PdSO3 [P2_1/m, No. 11], n-type conduction | r2SCAN+SOC (remark: The undoped crystal's own electrons and holes change the coefficient by 10 μV/K or more up to 10¹⁸ per cm³ at 900 K, and the second set's often at heavier doping and lower temperature too. Those values hang on the gap, and on giving electrons and holes the same relaxation time. r2SCAN usually makes a gap too narrow. HSE06 gives these bands a gap of 2.38 eV) | Seebeck coefficient at 600 K (doping 1e+18 per cm³) -604 μV/K | Seebeck coefficient at 600 K (doping 1e+19 per cm³) -406 μV/K | Seebeck coefficient at 600 K (doping 1e+20 per cm³) -211 μV/K | Seebeck coefficient at 600 K (doping 1e+21 per cm³) -69 μV/K
Ag2Al2GeO6 [C2/m], electrons | r2SCAN+SOC | Seebeck coefficient at 600 K (doping 1e+18 per cm³) -512 μV/K | Seebeck coefficient at 600 K (doping 1e+19 per cm³) -316 μV/K | Seebeck coefficient at 600 K (doping 1e+20 per cm³) -139 μV/K
SnAg2TeS2 [Cmc2_1, No. 36], n-type conduction | r2SCAN+SOC (remark: The undoped crystal's own electrons and holes change the coefficient by 10 μV/K or more up to 10¹⁸ per cm³ at 900 K, and the second set's often at heavier doping and lower temperature too. Those values hang on the gap, and on giving electrons and holes the same relaxation time. r2SCAN usually makes a gap too narrow. HSE06 gives these bands a gap of 1.06 eV) | Seebeck coefficient at 600 K (doping 1e+18 per cm³) -308 μV/K | Seebeck coefficient at 600 K (doping 1e+19 per cm³) -142 μV/K | Seebeck coefficient at 600 K (doping 1e+20 per cm³) -59 μV/K
NaTaN2 (sodium tantalum nitride) [R-3m, No. 166], p-type carriers | HSE06+SOC | Seebeck coefficient at 600 K (doping 1e+18 per cm³) 580 μV/K | Seebeck coefficient at 600 K (doping 1e+19 per cm³) 383 μV/K | Seebeck coefficient at 600 K (doping 1e+20 per cm³) 200 μV/K | Seebeck coefficient at 600 K (doping 1e+21 per cm³) 107 μV/K
Na3LiP2O7 [C2221], holes | HSE06+SOC (remark: The holes are so heavy that they may hop rather than move in bands, which the calculation assumes) | Seebeck coefficient at 600 K (doping 1e+18 per cm³) 816 μV/K | Seebeck coefficient at 600 K (doping 1e+19 per cm³) 618 μV/K | Seebeck coefficient at 600 K (doping 1e+20 per cm³) 420 μV/K | Seebeck coefficient at 600 K (doping 1e+21 per cm³) 224 μV/K
InAs (indium arsenide), p-type carriers | HSE06+SOC | Seebeck coefficient at 600 K (doping 1e+18 per cm³) 299 μV/K | Seebeck coefficient at 600 K (doping 1e+19 per cm³) 345 μV/K | Seebeck coefficient at 600 K (doping 1e+20 per cm³) 174 μV/K | Seebeck coefficient at 600 K (doping 1e+21 per cm³) 73 μV/K
InCl3 [C2/m], electrons | r2SCAN+SOC | Seebeck coefficient at 600 K (doping 1e+18 per cm³) -517 μV/K | Seebeck coefficient at 600 K (doping 1e+19 per cm³) -322 μV/K | Seebeck coefficient at 600 K (doping 1e+20 per cm³) -153 μV/K | Seebeck coefficient at 600 K (doping 1e+21 per cm³) -81 μV/K
rock-salt CaO [Fm-3m], holes | r2SCAN+SOC | Seebeck coefficient at 600 K (doping 1e+18 per cm³) 754 μV/K | Seebeck coefficient at 600 K (doping 1e+19 per cm³) 556 μV/K | Seebeck coefficient at 600 K (doping 1e+20 per cm³) 360 μV/K | Seebeck coefficient at 600 K (doping 1e+21 per cm³) 180 μV/K
β-GaSe [P63/mmc], holes | r2SCAN+SOC | Seebeck coefficient at 600 K (doping 1e+18 per cm³) 527 μV/K | Seebeck coefficient at 600 K (doping 1e+19 per cm³) 330 μV/K | Seebeck coefficient at 600 K (doping 1e+20 per cm³) 151 μV/K
vaterite-type YBO3 [C2/c], holes | r2SCAN+SOC | Seebeck coefficient at 600 K (doping 1e+18 per cm³) 797 μV/K | Seebeck coefficient at 600 K (doping 1e+19 per cm³) 598 μV/K | Seebeck coefficient at 600 K (doping 1e+20 per cm³) 400 μV/K | Seebeck coefficient at 600 K (doping 1e+21 per cm³) 202 μV/K
hexagonal Ge2Sb2Te5, p-type carriers | HSE06+SOC | Seebeck coefficient at 600 K (doping 1e+18 per cm³) 273 μV/K | Seebeck coefficient at 600 K (doping 1e+19 per cm³) 300 μV/K | Seebeck coefficient at 600 K (doping 1e+20 per cm³) 178 μV/K
BaMgSe2O8 [R-3, No. 148], n-type conduction | HSE06+SOC | Seebeck coefficient at 600 K (doping 1e+18 per cm³) -500 μV/K | Seebeck coefficient at 600 K (doping 1e+19 per cm³) -304 μV/K | Seebeck coefficient at 600 K (doping 1e+20 per cm³) -129 μV/K
Sc2P3N7 [P-42_1m, No. 113], n-type conduction | HSE06+SOC | Seebeck coefficient at 600 K (doping 1e+18 per cm³) -584 μV/K | Seebeck coefficient at 600 K (doping 1e+19 per cm³) -386 μV/K | Seebeck coefficient at 600 K (doping 1e+20 per cm³) -198 μV/K | Seebeck coefficient at 600 K (doping 1e+21 per cm³) -58 μV/K
GaMg2PN4 [Pmn2_1, No. 31], p-type carriers | r2SCAN+SOC | Seebeck coefficient at 600 K (doping 1e+18 per cm³) 732 μV/K | Seebeck coefficient at 600 K (doping 1e+19 per cm³) 534 μV/K | Seebeck coefficient at 600 K (doping 1e+20 per cm³) 336 μV/K | Seebeck coefficient at 600 K (doping 1e+21 per cm³) 143 μV/K
LiAlSe2 (lithium aluminum selenide) [Pna2_1, No. 33], n-type conduction | r2SCAN+SOC | Seebeck coefficient at 600 K (doping 1e+18 per cm³) -572 μV/K | Seebeck coefficient at 600 K (doping 1e+19 per cm³) -384 μV/K | Seebeck coefficient at 600 K (doping 1e+20 per cm³) -238 μV/K | Seebeck coefficient at 600 K (doping 1e+21 per cm³) -101 μV/K
BiBa4PO [I4mm, No. 107], p-type carriers | HSE06+SOC | Seebeck coefficient at 600 K (doping 1e+18 per cm³) 469 μV/K | Seebeck coefficient at 600 K (doping 1e+19 per cm³) 277 μV/K | Seebeck coefficient at 600 K (doping 1e+20 per cm³) 114 μV/K | Seebeck coefficient at 600 K (doping 1e+21 per cm³) 33 μV/K
CaCrO4 (calcium chromium oxide) [Cmcm, No. 63], p-type carriers | HSE06+SOC | Seebeck coefficient at 600 K (doping 1e+18 per cm³) 764 μV/K | Seebeck coefficient at 600 K (doping 1e+19 per cm³) 566 μV/K | Seebeck coefficient at 600 K (doping 1e+20 per cm³) 368 μV/K | Seebeck coefficient at 600 K (doping 1e+21 per cm³) 174 μV/K
SrGaNbO5 (strontium gallium niobium oxide) [C2/c, No. 15], p-type carriers | r2SCAN+SOC | Seebeck coefficient at 600 K (doping 1e+18 per cm³) 776 μV/K | Seebeck coefficient at 600 K (doping 1e+19 per cm³) 578 μV/K | Seebeck coefficient at 600 K (doping 1e+20 per cm³) 380 μV/K | Seebeck coefficient at 600 K (doping 1e+21 per cm³) 186 μV/K
ordered Cd0.5Zn0.5Te [Cm, No. 8], n-type conduction | HSE06+SOC | Seebeck coefficient at 600 K (doping 1e+18 per cm³) -309 μV/K | Seebeck coefficient at 600 K (doping 1e+19 per cm³) -135 μV/K | Seebeck coefficient at 600 K (doping 1e+20 per cm³) -50 μV/K
Sc6MoO12 (scandium molybdenum oxide) [R-3, No. 148], p-type carriers | HSE06+SOC | Seebeck coefficient at 600 K (doping 1e+18 per cm³) 774 μV/K | Seebeck coefficient at 600 K (doping 1e+19 per cm³) 576 μV/K | Seebeck coefficient at 600 K (doping 1e+20 per cm³) 380 μV/K | Seebeck coefficient at 600 K (doping 1e+21 per cm³) 194 μV/K
Mg4P6ON12 [I-43m, No. 217], p-type carriers | r2SCAN+SOC | Seebeck coefficient at 600 K (doping 1e+18 per cm³) 836 μV/K | Seebeck coefficient at 600 K (doping 1e+19 per cm³) 638 μV/K | Seebeck coefficient at 600 K (doping 1e+20 per cm³) 439 μV/K | Seebeck coefficient at 600 K (doping 1e+21 per cm³) 239 μV/K
Mg4Nb2O9 (magnesium niobium oxide) [P-3c1, No. 165], n-type conduction | HSE06+SOC | Seebeck coefficient at 600 K (doping 1e+18 per cm³) -646 μV/K | Seebeck coefficient at 600 K (doping 1e+19 per cm³) -448 μV/K | Seebeck coefficient at 600 K (doping 1e+20 per cm³) -255 μV/K
rhombohedral Sb2Se3, n-type conduction | HSE06+SOC | Seebeck coefficient at 600 K (doping 1e+18 per cm³) -173 μV/K | Seebeck coefficient at 600 K (doping 1e+19 per cm³) -176 μV/K | Seebeck coefficient at 600 K (doping 1e+20 per cm³) -88 μV/K
MgAg2GeS4 [I-4, No. 82], p-type carriers | HSE06+SOC | Seebeck coefficient at 600 K (doping 1e+18 per cm³) 784 μV/K | Seebeck coefficient at 600 K (doping 1e+19 per cm³) 585 μV/K | Seebeck coefficient at 600 K (doping 1e+20 per cm³) 388 μV/K | Seebeck coefficient at 600 K (doping 1e+21 per cm³) 192 μV/K